Simulation summary

* tetragonal BaRh₂Si₂ (I4/mmm, No. 139): r2SCAN resistivity × MFP, worst axis 32.9 ×10⁻¹⁶ Ω m²
* Mg3Ga11 (Immm): r2SCAN resistivity × MFP, worst axis 14.9 ×10⁻¹⁶ Ω m²
* tetragonal La₂Zn₂In (P4/mbm, No. 127): r2SCAN resistivity × MFP, worst axis 19.1 ×10⁻¹⁶ Ω m², degree of spin polarization of the current -11 %
* orthorhombic Y₃Pt₇Ge₂ (Cmmm, No. 65): r2SCAN resistivity × MFP, worst axis 34.0 ×10⁻¹⁶ Ω m²
* Hf2Rh3Sn (P-3m1): r2SCAN resistivity × MFP, worst axis 15.0 ×10⁻¹⁶ Ω m²
* tetragonal La₂RuAuN (P4/mmm, No. 123): r2SCAN resistivity × MFP, worst axis 17.4 ×10⁻¹⁶ Ω m²
* monoclinic RhAu₃Zn₆ (P2₁/m, No. 11): r2SCAN resistivity × MFP, worst axis 19.0 ×10⁻¹⁶ Ω m²
* Ta4Mo3Cr (P4/mmm): r2SCAN resistivity × MFP, worst axis 12.3 ×10⁻¹⁶ Ω m², degree of spin polarization of the current 1 %
* tetragonal Mg₂ZrRh (I4/mmm, No. 139): r2SCAN resistivity × MFP, worst axis 20.3 ×10⁻¹⁶ Ω m²
* HfIr3B4 (P63/m): r2SCAN resistivity × MFP, worst axis 29.8 ×10⁻¹⁶ Ω m²
* rhombohedral Ca₃MgRh₈ (R3m, No. 160): r2SCAN resistivity × MFP, worst axis 10.9 ×10⁻¹⁶ Ω m²
* tetragonal Ca₂Rh₃IrGa₄ (P4̄m2, No. 115): r2SCAN resistivity × MFP, worst axis 37.0 ×10⁻¹⁶ Ω m²
* hexagonal Hf₂PtP₂ (P6₃/mmc, No. 194): r2SCAN resistivity × MFP, worst axis 40.4 ×10⁻¹⁶ Ω m²
* tetragonal V₂FePd (P4/mmm, No. 123): r2SCAN resistivity × MFP, worst axis 35.5 ×10⁻¹⁶ Ω m²
* tetragonal Y₆MgIn (P4/mmm, No. 123): r2SCAN resistivity × MFP, worst axis 31.6 ×10⁻¹⁶ Ω m², degree of spin polarization of the current 17 %
* SrIr3Si2 (Imma): r2SCAN resistivity × MFP, worst axis 44.8 ×10⁻¹⁶ Ω m²
* hexagonal LaPd₄B (P6/mmm, No. 191): r2SCAN resistivity × MFP, worst axis 43.0 ×10⁻¹⁶ Ω m²
* Sr2PdPt3Sn4 (P-4m2): r2SCAN resistivity × MFP, worst axis 44.0 ×10⁻¹⁶ Ω m²
* tetragonal Ca₅Ag₂Bi (I4/mcm, No. 140): r2SCAN resistivity × MFP, worst axis 39.4 ×10⁻¹⁶ Ω m², degree of spin polarization of the current 21 %
* monoclinic Mg₃Ag₆Ga₂ (C2/m, No. 12): r2SCAN resistivity × MFP, worst axis 16.9 ×10⁻¹⁶ Ω m²
* monoclinic Ni₂S (C2/c, No. 15): r2SCAN resistivity × MFP, worst axis 15.9 ×10⁻¹⁶ Ω m²
* orthorhombic MgPt₂AuO₆ (Cmmm, No. 65): r2SCAN resistivity × MFP, worst axis 107 ×10⁻¹⁶ Ω m²
* tetragonal Y₃MgNi₂ (P4/mmm, No. 123): r2SCAN resistivity × MFP, worst axis 13.7 ×10⁻¹⁶ Ω m²
* monoclinic HfZrNiSi₂ (C2/m, No. 12): r2SCAN resistivity × MFP, worst axis 22.9 ×10⁻¹⁶ Ω m²